Calculated properties

AlGa4N5 (space group I4/m) | r²SCAN | unit cell volume: 183.1 Å³ | number of formula units Z: 2 | volume per atom: 9.157 Å³
Mo<sub>2</sub>NbHg<sub>2</sub>KTe<sub>3</sub>Se<sub>3</sub> (space group P31m) | r²SCAN+rVV10 | unit cell volume (12 atoms): 299.2 Å³
Cs<sub>2</sub>SI<sub>4</sub> (space group I4/mmm) | HISS | unit cell volume (14 atoms): 726.9 Å³
Ti<sub>2</sub>Si<sub>3</sub>As (space group I-4m2) | r²SCAN | unit cell volume: 537.8 Å³ | number of formula units Z: 6
Ti<sub>2</sub>NiCuBa<sub>4</sub>O<sub>12</sub> (space group Cm) | r²SCAN | unit cell volume (Z = 2): 525.2 Å³
AuNiPt<sub>8</sub> (space group P4/m) | HISS (remark: doubtful) | unit cell volume: 150.5 Å³ | number of atoms in the cell: 10 | volume per atom: 15.05 Å³
Th6Mn23-type Y6Fe23 (space group Fm-3m) | r²SCAN | unit cell volume: 1775 Å³ | number of formula units Z: 4 | volume per atom: 15.30 Å³
Co<sub>3</sub>Pd<sub>2</sub>RuSi<sub>3</sub> (space group Amm2) | PBEsol | unit cell volume (18 atoms): 219.2 Å³
SnKSb (space group P6<sub>3</sub>mc) | r²SCAN+rVV10 | unit cell volume: 215.6 Å³ | number of atoms in the cell: 6
Ni<sub>2</sub>Cu<sub>3</sub>Ag<sub>4</sub> (space group C2/m) | PET-OMat-S (machine-learned potential) | unit cell volume (Z = 2): 255.1 Å³
tin(IV) oxide (space group P4<sub>2</sub>/nmc) | PET-OMAD-S+D3(BJ) (machine-learned potential) | unit cell volume: 67.25 Å³ | number of atoms in the cell: 6
Ca5Al2Sn5 (space group C2/m) | r²SCAN | unit cell volume: 655.4 Å³ | number of formula units Z: 2
CdLiPO<sub>4</sub> (space group I-4) | r²SCAN | unit cell volume (14 atoms): 184.7 Å³ | volume per atom: 13.19 Å³
AuLi<sub>2</sub>P (space group P6<sub>3</sub>/mmc) | r²SCAN | unit cell volume (8 atoms): 122.2 Å³
Hf<sub>2</sub>YH<sub>6</sub> (space group I4/mmm) | r²SCAN | unit cell volume (Z = 2): 171.2 Å³
Au<sub>5</sub>Ca (space group F-43m) | r²SCAN | unit cell volume: 473.5 Å³ | number of formula units Z: 4 | volume per atom: 19.73 Å³